Simulation summary

At the r2SCAN level, CoPt (P4/nmm) shows a net magnetisation per formula unit of 2.3 Bohr magnetons.

At the r2SCAN+rVV10 level, Ba2Nd3Te6 (C2/m) (remark: 4f moments left out) shows a net magnetic moment of 0.00 μB per formula unit.

At the r2SCAN level, YCo2Al2C (P4/mmm) (remark: the magnetic order is undecided) shows a total magnetic moment per formula unit of 1.7 μB.

According to TPSS, MnPt2 (Immm) (remark: not the ground state) has a magnetic moment of 3.8 μB per formula unit.

According to r2SCAN, KLaTaMoO6 (P1) has a total spin moment of 0.00 μB per formula unit.

According to r2SCAN+rVV10, Er2MgSe4 (Fd-3m) (remark: 4f moments left out) has a total magnetization of 0.00 μB per formula unit.

At the r2SCAN level, ScAlGeH (P4/nmm) shows a total magnetic moment of 0.00 μB per formula unit.

At the r2SCAN level, Na3Mn2O2S2 (C2) shows a net magnetisation per formula unit of 0.00 Bohr magnetons.

According to LDA+U, triphylite (lithium iron phosphate) (remark: not the ground state) has a total spin moment per formula unit of 4.00 μB.

At the r2SCAN level, TlYI4 (Pbcn) shows a net moment of 0.00 μB/formula unit.

At the r2SCAN level, Nb5Ni4P4 (I4/m) shows a magnetic moment of 0.00 μB per formula unit.

At the r2SCAN level, Mo4CoGaSe8 (F-43m) (remark: another spin order may be lower) shows a magnetic moment of 2.00 μB/formula unit.

According to LDA, Cr3Au5 (Cmmm) (remark: not the ground state) has a total spin moment of 11.97 μB/formula unit.

At the HSE06 level, Co5Ge (Amm2) (remark: another spin order may be lower) shows a total spin moment per formula unit of 9.44 μB.

According to r2SCAN, NaBeP (P-6m2) has a total magnetic moment of 0.00 μB per formula unit.

According to PBEsol, Hf2MnFe3 (R-3m) has a magnetic moment of 5.34 μB/formula unit.

At the PBEsol level, Eu2O2S (P-3m1) shows a total magnetic moment per formula unit of 12.0 μB.

At the r2SCAN level, V2CH (P-3m1) shows a net magnetisation per formula unit of 0.00 Bohr magnetons.

According to r2SCAN, FeU2Se5 (C2/c) has a total spin moment of 0.00 μB/formula unit.

At the r2SCAN level, TlFeHfS3 (Cmcm) shows a total magnetic moment of 0.00 μB per formula unit.

At the SCAN level, VPtS3Te (P3m1) (remark: another spin order may be lower) shows a net magnetic moment of 1.31 μB per formula unit.

At the r2SCAN+rVV10 level, tin monosulfide (P2/c) shows a magnetic moment per formula unit of 0.00 μB.

At the v2-sregTM level, β-FeB (Pnma) shows a magnetic moment of 1.23 μB per formula unit.

According to r2SCAN, SrBr2 (Pnma) has a total magnetic moment of 0.00 μB per formula unit.

At the r2SCAN level, AcRh6GaGe3 (Amm2) shows a net magnetic moment of 0.00 μB/formula unit.

At the r2SCAN+rVV10 level, Rb3Au2Cl (Cmcm) shows a total magnetic moment of 0.00 μB/formula unit.

According to r2SCAN, Be(BF4)F (P31c) has a net magnetic moment of 0.00 μB per formula unit.

At the vdW-DF2 level, RbCrTe2O8 (P-3) (remark: doubtful: it relaxed to a cell whose proportions differ from the given one's by over 8%; another spin order may be lower) shows a magnetic moment of 3.0 μB/formula unit.

According to r2SCAN, HoFe2Sn2 (I4/mmm) (remark: another spin order may be lower) has a magnetic moment per formula unit of 9.26 μB.

At the r2SCAN level, La2Si (P-62m) shows a magnetic moment per formula unit of 0.00 μB.

According to r2SCAN+rVV10, Li2Mg(CO3)2 (R3) has a total spin moment per formula unit of 0.00 μB.

At the PBEsol level, Th3Pd20Ge6 (Fm-3m) shows a magnetic moment of 0.00 μB/formula unit.